First-principles data

When hexagonal titanium selenide Ti$_{2}$Se (#194) (on the lattice of Zr2Se) is calculated with DFT-PBEsol, the wavenumber of the lowest-lying optical phonon at the Brillouin zone centre (negative if imaginary) is 74.52 cm⁻¹. When triclinic Pd$_{7}$Al intermetallic (#2) is calculated with GFN1-xTB (tight binding), the wavenumber of the lowest-lying optical phonon at the Brillouin zone centre (negative if imaginary) is 74.27 cm⁻¹. When ReO3-type WO$_{3}$ (+2.4% biaxial strain in the (111) plane) is calculated with PBEsol+SOC, the wavenumber of the lowest-lying optical phonon at the Brillouin zone centre (negative if imaginary) is -323.8 cm⁻¹. We ran DFT (r2SCAN) on orthorhombic MgCdInBi intermetallic (#47) (-2.4% uniaxial strain along [001]) and found that its wavenumber of the lowest-lying optical phonon at the Brillouin zone centre (negative if imaginary) is -32.88 cm⁻¹. We ran DFT-PBEsol on hexagonal Mo$_{4}$AlSiN$_{2}$ (#187) and found that its wavenumber of the lowest-lying optical phonon at the Brillouin zone centre (negative if imaginary) is 22.52 cm⁻¹. We ran DFT-PBEsol on orthorhombic Sn$_{2}$Ge$_{4}$SiC (#42) (+2.4% uniaxial strain along [001]) and found that its wavenumber of the lowest-lying optical phonon at the Brillouin zone centre (negative if imaginary) is 70.85 cm⁻¹. We ran DFT (r2SCAN) on monoclinic scandium yttrium aluminum nitride ScYAl$_{2}$N$_{4}$ (#10) and found that its wavenumber of the lowest-lying optical phonon at the Brillouin zone centre (negative if imaginary) is 118.4 cm⁻¹, its lattice thermal conductivity (κ$_{xx}$ + κ$_{yy}$ + κ$_{zz}$)/3 at 300 K is 8.654 W/m·K and its mean κ$_{lat}$ of the monoisotopic crystal at T = 300 K is 8.654 W/m·K. When monoclinic WMoSSe$_{3}$ (#11) is calculated with MACE-MPA-0+D3(BJ) (machine-learned potential), the wavenumber of the lowest-lying optical phonon at the Brillouin zone centre (negative if imaginary) is 22.61 cm⁻¹. When trigonal Nb$_{2}$Ru intermetallic (#164) is calculated with hybrid DFT (HSE06), the wavenumber of the lowest-lying optical phonon at the Brillouin zone centre (negative if imaginary) is 184.5 cm⁻¹. When trigonal zirconium molybdenum aluminum nitride ZrMo$_{2}$AlN$_{4}$ (#156) is calculated with DFT-PBEsol, the wavenumber of the lowest-lying optical phonon at the Brillouin zone centre (negative if imaginary) is 64.31 cm⁻¹. We ran rVV10 on trigonal Sn$_{4}$S$_{7}$Te (#156) and found that its wavenumber of the lowest-lying optical phonon at the Brillouin zone centre (negative if imaginary) is -140.7 cm⁻¹. We ran DFT (r2SCAN) on BaPbTe2 (R3m) and found that its wavenumber of the lowest-lying optical phonon at the Brillouin zone centre (negative if imaginary) is 40.86 cm⁻¹, its lattice thermal conductivity (κ$_{xx}$ + κ$_{yy}$ + κ$_{zz}$)/3 at 300 K is 0.794 W/m·K, its lattice thermal conductivity perpendicular to the c axis at 300 K is 0.756 W/m·K, its κ$_{L}$ along the c axis at 300 K is 0.872 W/m·K and its mean κ$_{lat}$ of the monoisotopic crystal at T = 300 K is 0.796 W/m·K.